Calculated properties

magnesium scandium sulfide thiospinel, Zr substituting for Sc (ZrSc), in the growth that favours it most by r2SCAN with HSE06 band edges (remark: further charges may be stable) -> formation energy at the VBM for charge state +1 -1.86 eV
Y2Te3 (R-3m), interstitial H, in the growth that favours it most by r2SCAN+rVV10 with HSE06 band edges -> formation energy at the VBM for charge state +1 0.87 eV, formation energy at the VBM for charge state -1 2.34 eV
LaSiBO5 (P31), Be on B's site, in the growth that favours it most by r2SCAN with HSE06 band edges -> formation energy at the VBM for charge state +1 0.55 eV, formation energy at the VBM for charge state 0 0.96 eV, formation energy at the VBM for charge state -1 2.58 eV
rhombohedral Sc₆MoO₁₂ (R3̄, no. 148), native Mo interstitial (Moᵢ), in the growth that favours it most by r2SCAN with HSE06 band edges (remark: further charges may be stable) -> formation energy at the VBM for charge state +6 -12.30 eV, formation energy at the VBM for charge state +5 -10.31 eV, formation energy at the VBM for charge state +4 -8.21 eV, formation energy at the VBM for charge state +3 -5.60 eV, formation energy at the VBM for charge state +2 -2.27 eV
tetragonal Bi₂OS₂ (P4/nmm, no. 129), F substituting for O (FO), in the growth that favours it most by r2SCAN+rVV10 with HSE06 band edges (remark: further charges may be stable) -> formation energy at the VBM for charge state +1 -1.00 eV
Bi2Se2S (R3m), N on Se's site, site 3a at 0 0 0.39, in the growth that favours it most by r2SCAN+rVV10 with HSE06 band edges (remark: further charges may be stable) -> formation energy at the VBM for charge state +3 3.81 eV, formation energy at the VBM for charge state +2 3.64 eV, formation energy at the VBM for charge state +1 3.51 eV, formation energy at the VBM for charge state -1 3.56 eV
cubic In₈As₇P (F4̄3m, no. 216), H interstitial defect (Hᵢ), in the growth that favours it most by r2SCAN+rVV10 with HSE06 band edges -> formation energy at the VBM for charge state +1 0.97 eV, formation energy at the VBM for charge state 0 1.50 eV
tetragonal distrontium zinc disilicate (P4̄2₁m, no. 113), Zn-on-Sr antisite (ZnSr), in the growth that favours it most by r2SCAN with HSE06 band edges -> formation energy at the VBM for charge state +1 0.43 eV, formation energy at the VBM for charge state 0 1.36 eV, formation energy at the VBM for charge state -1 6.13 eV, formation energy at the VBM for charge state -2 11.26 eV